Computed values

Q: What does r²SCAN give for tetragonal Cu<sub>2</sub>MgSnTe<sub>4</sub> in I-42m, tetragonal?
A: The largest principal value of the r2SCAN BTE lattice thermal conductivity tensor at 300 K is 6.43 W/(m K) and the increase in κ<sub>L</sub> from natural abundance to isotopically pure at 300 K in r2SCAN is 1.7 %.

Task: estimate the r²SCAN result for monoclinic Zn<sub>2</sub>Ge<sub>3</sub>O<sub>8</sub> in C2/m, monoclinic (temperature: 300).
Answer: largest principal value of the r2SCAN BTE lattice thermal conductivity tensor at 300 K 17.04 W/(m K), mean κ<sub>lat</sub> at 300 K with no phonon–isotope scattering (r2SCAN phonon BTE) 14.26 W/(m K), 4ph scattering rate Γ<sub>4ph</sub> normalised by the total rate for heat-carrying modes at 300 K (BTE with r2SCAN force constants) 4.6 %, phonon mean free path at which the normalized cumulative κ<sub>L</sub> reaches 0.5 (BTE with r2SCAN, T = 300 K) 99.2 nm, lattice thermal conductivity κ<sub>a</sub> at 300 K from r2SCAN BTE calculations 12.15 W/(m K) and r2SCAN lattice thermal conductivity κ<sub>L</sub> in the b direction at 300 K from the phonon Boltzmann equation 13.93 W/(m K)

Q: What does r²SCAN give for rhombohedral Co<sub>4</sub>Ge<sub>3</sub>Sb<sub>6</sub>Te<sub>3</sub> in R-3, rhombohedral (temperature: 300)?
A: The largest principal value of the r2SCAN BTE lattice thermal conductivity tensor at 300 K is 5.15 W/(m K), the mean κ<sub>lat</sub> at 300 K with no phonon–isotope scattering (r2SCAN phonon BTE) is 4.93 W/(m K), the 4ph scattering rate Γ<sub>4ph</sub> normalised by the total rate for heat-carrying modes at 300 K (BTE with r2SCAN force constants) is 5.6 %, the phonon mean free path at which the normalized cumulative κ<sub>L</sub> reaches 0.5 (BTE with r2SCAN, T = 300 K) is 111.4 nm, the lattice thermal conductivity κ<sub>a</sub> at 300 K from r2SCAN BTE calculations is 4.71 W/(m K) and the r2SCAN lattice thermal conductivity κ<sub>L</sub> in the b direction at 300 K from the phonon Boltzmann equation is 4.71 W/(m K).
In the lab, CoSb1.5Ge0.75Te0.75 (alloy, skutterudite) shows a thermal conductivity of 3.82 W/(m K) (298 K, lattice part).

Task: estimate the r²SCAN result for Mg4SnAs2Se3 in I-4m2 (temperature: 300).
Answer: largest principal value of the r2SCAN BTE lattice thermal conductivity tensor at 300 K 16.21 W/(m K), mean κ<sub>lat</sub> at 300 K with no phonon–isotope scattering (r2SCAN phonon BTE) 14.50 W/(m K), 4ph scattering rate Γ<sub>4ph</sub> normalised by the total rate for heat-carrying modes at 300 K (BTE with r2SCAN force constants) 13.8 %, phonon mean free path at which the normalized cumulative κ<sub>L</sub> reaches 0.5 (BTE with r2SCAN, T = 300 K) 82.0 nm, lattice thermal conductivity κ<sub>a</sub> at 300 K from r2SCAN BTE calculations 16.21 W/(m K) and r2SCAN lattice thermal conductivity κ<sub>L</sub> in the b direction at 300 K from the phonon Boltzmann equation 16.21 W/(m K)

Q: What does r²SCAN give for cubic Zn<sub>4</sub>Be<sub>3</sub>Si<sub>3</sub>O<sub>13</sub> in P-43n, cubic (temperature: 300)?
A: The largest principal value of the r2SCAN BTE lattice thermal conductivity tensor at 300 K is 18.71 W/(m K), the mean κ<sub>lat</sub> at 300 K with no phonon–isotope scattering (r2SCAN phonon BTE) is 19.04 W/(m K), the 4ph scattering rate Γ<sub>4ph</sub> normalised by the total rate for heat-carrying modes at 300 K (BTE with r2SCAN force constants) is 5.1 %, the phonon mean free path at which the normalized cumulative κ<sub>L</sub> reaches 0.5 (BTE with r2SCAN, T = 300 K) is 206.3 nm, the lattice thermal conductivity κ<sub>a</sub> at 300 K from r2SCAN BTE calculations is 18.71 W/(m K) and the r2SCAN lattice thermal conductivity κ<sub>L</sub> in the b direction at 300 K from the phonon Boltzmann equation is 18.71 W/(m K).

Task: estimate the r²SCAN result for SrZrTeO6 in P312.
Answer: largest principal value of the r2SCAN BTE lattice thermal conductivity tensor at 300 K 6.06 W/(m K)

Task: estimate the r²SCAN result for orthorhombic Ho<sub>5</sub>Pt<sub>2</sub>Te<sub>2</sub> in Cmcm, orthorhombic (temperature: 300) (remark: without scattering by electrons; metallic, and in good metals electrons carry most of the heat; the lattice part leaves out scattering by electrons, so may be too high).
Answer: largest principal value of the r2SCAN BTE lattice thermal conductivity tensor at 300 K 1.42 W/(m K), mean κ<sub>lat</sub> at 300 K with no phonon–isotope scattering (r2SCAN phonon BTE) 1.07 W/(m K), lattice thermal conductivity κ<sub>a</sub> at 300 K from r2SCAN BTE calculations 1.42 W/(m K), r2SCAN lattice thermal conductivity κ<sub>L</sub> in the b direction at 300 K from the phonon Boltzmann equation 0.99 W/(m K) and c-axis lattice thermal conductivity at 300 K from the Boltzmann transport equation with r2SCAN 0.80 W/(m K)

Task: estimate the r²SCAN result for delafossite CuRhO<sub>2</sub> in R-3m, rhombohedral (temperature: 300).
Answer: largest principal value of the r2SCAN BTE lattice thermal conductivity tensor at 300 K 80.68 W/(m K), mean κ<sub>lat</sub> at 300 K with no phonon–isotope scattering (r2SCAN phonon BTE) 81.82 W/(m K), 4ph scattering rate Γ<sub>4ph</sub> normalised by the total rate for heat-carrying modes at 300 K (BTE with r2SCAN force constants) 19.0 %, phonon mean free path at which the normalized cumulative κ<sub>L</sub> reaches 0.5 (BTE with r2SCAN, T = 300 K) 108.1 nm, lattice thermal conductivity κ<sub>a</sub> at 300 K from r2SCAN BTE calculations 80.68 W/(m K) and r2SCAN lattice thermal conductivity κ<sub>L</sub> in the b direction at 300 K from the phonon Boltzmann equation 80.68 W/(m K)

Task: estimate the r²SCAN result for trigonal SrZn<sub>2</sub>N<sub>2</sub> in P-3m1, trigonal (temperature: 300, grain: 1).
Answer: largest principal value of the r2SCAN BTE lattice thermal conductivity tensor at 300 K 8.92 W/(m K), mean κ<sub>lat</sub> at 300 K with no phonon–isotope scattering (r2SCAN phonon BTE) 8.80 W/(m K), 4ph scattering rate Γ<sub>4ph</sub> normalised by the total rate for heat-carrying modes at 300 K (BTE with r2SCAN force constants) 7.4 %, phonon mean free path at which the normalized cumulative κ<sub>L</sub> reaches 0.5 (BTE with r2SCAN, T = 300 K) 30.8 nm, lattice thermal conductivity κ<sub>a</sub> at 300 K from r2SCAN BTE calculations 8.43 W/(m K) and r2SCAN lattice thermal conductivity κ<sub>L</sub> in the b direction at 300 K from the phonon Boltzmann equation 8.43 W/(m K)

Task: estimate the r2SCAN+rVV10 result for Sc2GeTe4 in C2/m (temperature: 300).
Answer: largest principal value of the r2SCAN BTE lattice thermal conductivity tensor at 300 K 1.92 W/(m K), mean κ<sub>lat</sub> at 300 K with no phonon–isotope scattering (r2SCAN phonon BTE) 1.45 W/(m K), 4ph scattering rate Γ<sub>4ph</sub> normalised by the total rate for heat-carrying modes at 300 K (BTE with r2SCAN force constants) 15.3 %, phonon mean free path at which the normalized cumulative κ<sub>L</sub> reaches 0.5 (BTE with r2SCAN, T = 300 K) 16.9 nm, lattice thermal conductivity κ<sub>a</sub> at 300 K from r2SCAN BTE calculations 1.07 W/(m K) and r2SCAN lattice thermal conductivity κ<sub>L</sub> in the b direction at 300 K from the phonon Boltzmann equation 1.92 W/(m K)

Task: estimate the r2SCAN+rVV10 result for cubic BiRhTe in P2<sub>1</sub>3, cubic.
Answer: largest principal value of the r2SCAN BTE lattice thermal conductivity tensor at 300 K 10.92 W/(m K)

Task: estimate the r²SCAN result for rhombohedral Cu<sub>3</sub>Au<sub>3</sub>Ta<sub>2</sub>Te<sub>8</sub> in R3m, rhombohedral (temperature: 300).
Answer: largest principal value of the r2SCAN BTE lattice thermal conductivity tensor at 300 K 1.84 W/(m K), mean κ<sub>lat</sub> at 300 K with no phonon–isotope scattering (r2SCAN phonon BTE) 1.84 W/(m K), 4ph scattering rate Γ<sub>4ph</sub> normalised by the total rate for heat-carrying modes at 300 K (BTE with r2SCAN force constants) 9.4 %, phonon mean free path at which the normalized cumulative κ<sub>L</sub> reaches 0.5 (BTE with r2SCAN, T = 300 K) 93.7 nm, lattice thermal conductivity κ<sub>a</sub> at 300 K from r2SCAN BTE calculations 1.84 W/(m K) and r2SCAN lattice thermal conductivity κ<sub>L</sub> in the b direction at 300 K from the phonon Boltzmann equation 1.84 W/(m K)

Task: estimate the r²SCAN result for rhombohedral ScAl(BO<sub>3</sub>)<sub>2</sub> in R-3, rhombohedral.
Answer: largest principal value of the r2SCAN BTE lattice thermal conductivity tensor at 300 K 22.80 W/(m K) and r2SCAN lattice thermal conductivity to linear CTE ratio κ<sub>L</sub>/α at 300 K 4.19 MW/m

Task: estimate the r2SCAN+rVV10 result for cubic Li<sub>2</sub>CuSb in F-43m, cubic (temperature: 300).
Answer: largest principal value of the r2SCAN BTE lattice thermal conductivity tensor at 300 K 4.62 W/(m K), mean κ<sub>lat</sub> at 300 K with no phonon–isotope scattering (r2SCAN phonon BTE) 4.67 W/(m K), 4ph scattering rate Γ<sub>4ph</sub> normalised by the total rate for heat-carrying modes at 300 K (BTE with r2SCAN force constants) 23.5 %, phonon mean free path at which the normalized cumulative κ<sub>L</sub> reaches 0.5 (BTE with r2SCAN, T = 300 K) 13.1 nm, lattice thermal conductivity κ<sub>a</sub> at 300 K from r2SCAN BTE calculations 4.62 W/(m K) and r2SCAN lattice thermal conductivity κ<sub>L</sub> in the b direction at 300 K from the phonon Boltzmann equation 4.62 W/(m K)